Calculated properties

- Ca5Ni2Sb (I4/mcm), species: O2: r2SCAN meta-GGA energy released on O2 uptake 13.29 eV per molecule, relative mass taken up as O2 in the first step 1.8 %